First-principles data

Mg2CuAs2O8 in #2 by HSE06 -> cell volume V 157.4 Å³, number of atoms in the cell 13
InBN2 in P-6m2 by SCAN -> cell volume V 46.37 Å³, number of atoms in the cell 4
NaBa2GdTe4 in #122 by r2SCAN+rVV10 -> cell volume V (32 atoms) 1333 Å³
Ni5O6 in #12 by r2SCAN+U -> cell volume V 211.4 Å³, number of atoms in the cell 22
Y2PdAg in #225 by GGA-PBEsol -> cell volume V (Z = 4) 349.3 Å³, volume per atom 21.83 Å³
ZrOSe in #198 by HSE06 -> cell volume V (Z = 4) 197.2 Å³
Sm3DyO6 in #148 by r²SCAN -> cell volume V (hexagonal axes, 60 atoms) 958.8 Å³
MoBe3 in Pm-3m by r²SCAN -> cell volume V 40.12 Å³, number of formula units Z 1, volume per atom 10.03 Å³
LiIn3P2Te2 in P-4m2 by LDA -> cell volume V 222.5 Å³, number of formula units Z 1, volume per atom 27.81 Å³
Cs2SeBr2F4 in #139 by r2SCAN+rVV10 -> cell volume V (Z = 2) 432.2 Å³
Ga2WN4 in R-3 by r²SCAN -> cell volume V (hexagonal axes) 1727 Å³, number of atoms in the cell 126
Rh (rhodium metal) by GGA-PBEsol -> cell volume V 54.51 Å³, number of atoms in the cell 4
vacancy-ordered double perovskite Rb2TeCl6 in Fm-3m by r²SCAN -> cell volume V 1095 Å³, number of formula units Z 4
Mg2Cd4Se2S3Te in #8 by r²SCAN -> cell volume V 653.4 Å³, number of atoms in the cell 24, volume per atom 27.22 Å³
SbB2As3 in #164 by LDA -> cell volume V 206.7 Å³, number of atoms in the cell 12
Ga3NPAs in #44 by PET-MAD-S 1.6 (machine-learned potential) -> cell volume V 211.9 Å³, number of atoms in the cell 12
MnCo2B4 in #71 by r²SCAN -> cell volume V 107.2 Å³, number of formula units Z 2, volume per atom 7.660 Å³
ZrRuFeGe in F-43m by GGA-PBEsol -> cell volume V (16 atoms) 226.1 Å³, volume per atom 14.13 Å³
GaTeBr in P3m1 by r2SCAN+D4 -> cell volume V 97.56 Å³, number of atoms in the cell 3
HfSe2Cl2 in P-1 by rVV10 -> cell volume V (10 atoms) 255.3 Å³, volume per atom 25.53 Å³
RaCo2(PO4)2·H2O in C2 by r2SCAN+U -> cell volume V (Z = 2) 387.5 Å³
Ba7SnBi2O2 in I4/mmm by r2SCAN+rVV10 -> cell volume V 837.4 Å³, number of formula units Z 2, volume per atom 34.89 Å³
KAlSiO4 in #82 by HSE06 -> cell volume V (14 atoms) 217.2 Å³
Ca2SbTaO6 in #87 by LDA -> cell volume V (20 atoms) 263.1 Å³
LuHgSn in #216 by GGA-PBEsol -> cell volume V 311.7 Å³, number of formula units Z 4
Nd5Co21B4 in #191 by r²SCAN -> cell volume V 391.5 Å³, number of atoms in the cell 30
MnPd6Bi in #123 by r²SCAN -> cell volume V (8 atoms) 128.6 Å³
In2SiO5 in #62 by r²SCAN -> cell volume V 416.6 Å³, number of atoms in the cell 32
Y2RhSi in #38 by MACE-MPA-0 (machine-learned potential) -> cell volume V 177.2 Å³, number of formula units Z 2, volume per atom 22.16 Å³
K2CdF2Cl2 in #123 by rev-vdW-DF2 -> cell volume V 179.6 Å³, number of formula units Z 1
Ga6PSb4As in #5 by r²SCAN -> cell volume V 628.3 Å³, number of formula units Z 2
Sc5AlN6 in C2/m by r²SCAN -> cell volume V (Z = 2) 261.4 Å³